First-principles data

We ran DFT (r2SCAN) on beta-zirconium oxide phosphate and found that its frequency ω of the strongest infrared-active mode is 904 1/cm, its IR intensity of the most intense mode is 2472 km/mol, its total IR intensity is 16496 km/mol and its wavenumber of the highest-lying longitudinal polar phonon is 1288 1/cm.